First-principles data

formula, symmetry, system, method, remark, result
Hf2Ni3As3, Pnma, -, r2SCAN, -, Hf 5d PDOS at EF (states/eV/Hf atom) 0.54; Ni 3d PDOS at EF (states/eV/Ni atom) 0.61; As 4s PDOS at EF (states/eV/As atom) 0.018; As 4p PDOS at EF (states/eV/As atom) 0.23
Pd8Sb3, R-3c, -, r2SCAN, -, heat of formation -0.5 eV atom⁻¹
Zr2AsN, P63/mmc, -, r2SCAN, -, L* 76; CIELAB red-green coordinate a* 3; yellowness (b*) 2; colour coordinate C* (CIELAB) 4
BeAl6O10, P21/c, -, r2SCAN+D4, -, a 8.901 Å; length of lattice vector b 13.784 Å; cell parameter along the c axis 9.529 Å; lattice angle β 90.03 °
HgZnSeTe, P-4m2, -, r2SCAN, doubtful: the gap is so narrow that the bands may be inverted, hole effective mass (harmonic mean over directions) 0.077 m₀
glassy Ge0.38As0.32S0.3, -, -, r2SCAN+rVV10, a learned potential made the glass, density 4.23 g/cm^3
Cs2GeF6, Fm-3m, n-type carriers, r2SCAN + spin-orbit coupling, -, "Seebeck coefficient (1e+18 cm⁻³ doping, 300 K) -427 μV/K; Seebeck coefficient (1e+19 cm⁻³ doping, 300 K) -235 μV/K; Seebeck coefficient (1e+20 cm⁻³ doping, 300 K) -81 μV/K"
Mg3Co4Ga, P4/mmm, on the lattice of Mg3Rh4Ga, r2SCAN, doubtful, second-order elastic constant C11 -11.05 GPa; second-order elastic constant C12 4.04 GPa; second-order elastic constant C13 42.39 GPa; second-order elastic constant C33 125.1 GPa; second-order elastic constant C44 79.62 GPa
(0 1 0) SrAl2C2 surface, Fddd, -, r2SCAN, may be polar, γ_surf 1.4 J/m²
Mn2Co4Zn3, P-3m1, -, r2SCAN, -, electronic DOS at the Fermi energy 0.83 per eV per atom
Y2Rh2Ir3B4, Fmmm, -, r2SCAN, -, calculated band gap including spin-orbit coupling 0.00 eV
Cd4MgTe5, I-4m2, -, r2SCAN, -, density 5.283 g/cm^3; average distance from each atom to its closest neighbor 2.827 Å; a 4.629 Å; cell parameter along the c axis 32.62 Å; mean bond length between the Te site and its 4 nearest neighbours 2.832 Å